First-principles data

orthorhombic KCu₃Se₃ (Fmmm) was studied in r2SCAN+rVV10, where its cell volume V equals 1242 Å³ and its number of atoms in the cell equals 56. Within DFT (r2SCAN), YZrAl4 (F-43m) is found to have a conventional cell volume (24 atoms) of 452.0 Å³. Within DFT (r2SCAN), tetragonal Ni₆SiGe (I4/mmm) is found to have a conventional cell volume (16 atoms) of 171.6 Å³. rhombohedral RbGeP (R3m) was studied in PET-OMAD-S (machine-learned potential), where its conventional cell volume (hexagonal axes) equals 236.9 Å³ and its number of atoms in the cell equals 9. Within r2SCAN+U, orthorhombic MgNiIr₅CdB₂ (Cmmm) is found to have a unit cell volume of 524.0 Å³, a number of atoms in the cell of 40 and a volume per atom of 13.10 Å³. Within PBE+U, monoclinic AgPd₂CrO₄ (C2/c) is found to have a cell volume V of 429.1 Å³ and a number of formula units Z of 4. Within DFT (PBE), rhombohedral V₉Pt (R3̄m) is found to have a unit cell volume (hexagonal axes) of 406.5 Å³ and a number of atoms in the cell of 30. Within MACE-MPA-0 (machine-learned potential), Cs3Li3Bi2 (R-3m) is found to have a unit cell volume (hexagonal axes) of 1017 Å³ and a number of formula units Z of 3. tetragonal Sc₂IrAg (P4/mmm) was studied in HISS+SOC, where its cell volume equals 71.69 Å³ and its number of formula units Z equals 1. C15 CaNi₂ was studied in DFT (r2SCAN), where its cell volume (24 atoms) equals 358.8 Å³. Within r2SCAN+SOC, TaPd6Al (P4/mmm) is found to have a unit cell volume of 118.8 Å³ and a number of atoms in the cell of 8. Within B3LYP, cubic LiLuNiSi (F4̄3m) is found to have a unit cell volume of 235.7 Å³ and a number of atoms in the cell of 16. Within hybrid DFT (HSE06), monoclinic SiB₂O₅ (C2) is found to have a cell volume V of 310.4 Å³, a number of atoms in the cell of 32 and a volume per atom of 9.700 Å³. Within r2SCAN+rVV10, tetragonal InAlSb₂ (I4̄2d) is found to have a volume of the unit cell (16 atoms) of 507.2 Å³. Within HSEsol, MgAl2Se4 (Fd-3m) is found to have a cell volume V of 1216 Å³ and a number of formula units Z of 8. Within SCAN+rVV10, TaRu (P4/nmm) is found to have a volume of the conventional unit cell (Z = 2) of 62.72 Å³. wurtzite InN (P63mc) was studied in DFT (r2SCAN), where its cell volume (4 atoms) equals 62.55 Å³. Within PET-MAD-S 1.6 (machine-learned potential), trigonal Ga₃AlN₂As₂ (P3m1) is found to have a volume of the conventional unit cell of 131.1 Å³, a number of formula units Z of 1 and a volume per atom of 16.39 Å³. EuCu4Ga (Cmmm) was studied in DFT (r2SCAN), where its conventional cell volume (Z = 2) equals 188.2 Å³. orthorhombic indium antimonide (Cmcm) was studied in DFT (PBEsol), where its conventional cell volume (24 atoms) equals 648.7 Å³. Within r2SCAN+D3(BJ), MgPt3O8 (R-3m) is found to have a cell volume V (hexagonal axes) of 420.6 Å³ and a number of atoms in the cell of 36. Within DFT (r2SCAN), tetragonal SrRh₂SiGe (I4mm) is found to have a unit cell volume of 186.4 Å³ and a number of atoms in the cell of 10. rhombohedral Zr₃Si₃N₈ (R3̄m) was studied in DFT (LDA), where its unit cell volume (hexagonal axes, 42 atoms) equals 453.7 Å³ and its volume per atom equals 10.80 Å³. Within r2SCAN+rVV10, Li2CeIBr5 (Cm) is found to have a unit-cell volume (18 atoms) of 536.6 Å³ and a volume per atom of 29.81 Å³.